Calculated properties

Within DFT (r2SCAN), Sn3Ho2Pb3S12 (#26) is found to have an elastic constant (C11) of 108 GPa, an elastic constant (C12) of 35.8 GPa, an elastic constant (C13) of 34.8 GPa, an elastic constant (C22) of 90.4 GPa, an elastic constant (C23) of 36.5 GPa and an elastic constant (C33) of 92.9 GPa. In2BiTe3 (#71) was studied in r2SCAN+rVV10, where its elastic constant (C44) equals 11.4 GPa, its elastic constant (C55) equals 41.1 GPa and its elastic constant (C66) equals 10.4 GPa. FeMnF5 (#15) was studied in r2SCAN+U, where its elastic constant (C44) equals 15.9 GPa, its elastic constant (C55) equals 61.1 GPa, its elastic constant (C66) equals 14.7 GPa, its elastic constant (C15) equals 56.3 GPa, its elastic constant (C25) equals -21.6 GPa and its elastic constant (C35) equals -15.7 GPa. Ba3PdAs4 (Immm) was studied in r2SCAN+rVV10, where its elastic constant (C11) equals 84.3 GPa, its elastic constant (C12) equals 24.9 GPa, its elastic constant (C13) equals 32.8 GPa, its elastic constant (C22) equals 90.5 GPa, its elastic constant (C23) equals 42.8 GPa and its elastic constant (C33) equals 80.9 GPa. SrRuP2O8 (#12) was studied in DFT (r2SCAN), where its elastic constant (C46) equals -18.5 GPa. Within DFT (r2SCAN), GaZnRuNi (#47) is found to have an elastic constant (C11) of 266 GPa, an elastic constant (C12) of 167 GPa, an elastic constant (C13) of 157 GPa, an elastic constant (C22) of 341 GPa, an elastic constant (C23) of 99.6 GPa and an elastic constant (C33) of 314 GPa. InAl3N4 (Cm) was studied in DFT (r2SCAN), where its elastic constant (C11) equals 330 GPa, its elastic constant (C12) equals 107 GPa, its elastic constant (C13) equals 125 GPa, its elastic constant (C22) equals 341 GPa, its elastic constant (C23) equals 119 GPa and its elastic constant (C33) equals 326 GPa. Within r2SCAN+rVV10, RbAgAu2S2 (C2/m) is found to have an elastic constant (C44) of 10.6 GPa, an elastic constant (C55) of 15.2 GPa, an elastic constant (C66) of 8.4 GPa, an elastic constant (C15) of -9.6 GPa, an elastic constant (C25) of 5.1 GPa and an elastic constant (C35) of 1.2 GPa.